First-principles data

rhombohedral La3Pd4 [R-3] by r²SCAN => unit cell volume (hexagonal axes, Z = 6) 987.4 Å³, volume per atom 23.51 Å³
FeCoPtNi [R3m] by GGA-PBEsol => conventional cell volume (hexagonal axes, 12 atoms) 145.4 Å³
monoclinic Nb2WTiC4 [Cm] by HSE => unit-cell volume 175.0 Å³, number of atoms in the cell 16
trigonal Rh3Cd2Sb [P-3m1] by r²SCAN => cell volume 98.31 Å³, number of atoms in the cell 6
cubic cadmium pyroantimonate [Fd-3m] by r²SCAN => cell volume (Z = 8) 1092 Å³
Pd2ZrSn [Fm-3m] by DFT-LDA => unit cell volume 273.6 Å³, number of atoms in the cell 16
monoclinic PbCd3Se2Te2 [Cm] by rev-vdW-DF2 => volume of the unit cell 542.6 Å³, number of formula units Z 2, volume per atom 33.91 Å³
orthorhombic Hf2ZrCrN2 [Amm2] by GGA-PBEsol => unit cell volume (Z = 2) 165.0 Å³
zinc blende SiGe [F-43m] by GFN1-xTB (tight binding) => unit-cell volume 185.2 Å³, number of formula units Z 4
tetragonal Ba3Ti2Te6 [I4/mmm] by r²SCAN (remark: doubtful: the cell isn't fully relaxed) => unit-cell volume 808.5 Å³, number of atoms in the cell 22, volume per atom 36.75 Å³
tetragonal V8SeS3 [I4mm] by r2SCAN+D3(BJ) => volume of the conventional unit cell 343.3 Å³, number of formula units Z 2, volume per atom 14.30 Å³
ZnIn2 [I4/mcm] by WC => unit cell volume 260.6 Å³, number of atoms in the cell 12, volume per atom 21.72 Å³